HSE06 with spin-orbit coupling where it matters, at 300 K gives LuZnGaO4 [R3m] a density of states effective mass for electrons mde with the HSE06 hybrid functional of 0.34 m_e.
HSE06 with spin-orbit coupling where it matters, at 300 K gives Si2Se [Ama2] a density of states effective mass for electrons mde with the HSE06 hybrid functional of 0.51 m_e.